First-principles data

| compound | symmetry | functional | result |
|---|---|---|---|
| monoclinic C15H18N4O3 | P2_1, no. 4 | r2SCAN+rVV10 shifted to the HSE06 gap | refractive index at long wavelengths 1.72; electronic permittivity 2.95; refractive index at 589 nm 1.75; birefringence at long wavelengths 0.175; birefringence at 589 nm 0.193; Abbe number 30 |
| SrCa2Ti2O7 | I4/mmm | r²SCAN | bulk modulus 165 GPa |